Simulation summary

At the r²SCAN with HSE06 band edges level, a gallium-on-sulfur antisite defect in monoclinic gallium(III) sulfide (site 4a at 0.2 0.09 0.63, in the growth that favours it most) (remark: further charges may be stable) shows a ΔEf(q = -3) with the Fermi energy at the VBM of 10.10 eV.
According to r²SCAN+rVV10 with HSE06 band edges, interstitial Sr in Sr4Se3S (space group R-3m) (in the growth that favours it most) (remark: further charges may be stable) has a ΔEf(q = +2) with the Fermi energy at the VBM of -1.11 eV and a ΔEf(q = +1) with the Fermi energy at the VBM of 1.79 eV.
According to r²SCAN with HSE06 band edges, the oxygen self-interstitial in HfMg2O4 (space group C2/m) (in the growth that favours it most) (remark: further charges may be stable) has a ΔEf(q = +2) with the Fermi energy at the VBM of 1.84 eV, a ΔEf(q = +1) with the Fermi energy at the VBM of 1.20 eV, a ΔEf(q = 0) with the Fermi energy at the VBM of 2.30 eV, a ΔEf(q = -1) with the Fermi energy at the VBM of 4.70 eV and a ΔEf(q = -2) with the Fermi energy at the VBM of 7.16 eV.
At the r²SCAN with HSE06 band edges level, nitrogen incorporated on the oxygen sublattice in delafossite copper gallium oxide (in the growth that favours it most) shows a ΔEf(q = 0) with the Fermi energy at the VBM of 4.04 eV and a ΔEf(q = -1) with the Fermi energy at the VBM of 4.24 eV.
According to r²SCAN with HSE06 band edges, Sc vacancy in ScSe2 (space group C2/m) (in the growth that favours it most) has a ΔEf(q = -3) with the Fermi energy at the VBM of 2.18 eV.
At the r²SCAN with HSE06 band edges level, O vacancy in zircon-type LuVO4 (space group I41/amd) (in the growth that favours it most) (remark: further charges may be stable) shows a ΔEf(q = +1) with the Fermi energy at the VBM of -1.11 eV and a ΔEf(q = 0) with the Fermi energy at the VBM of 2.48 eV.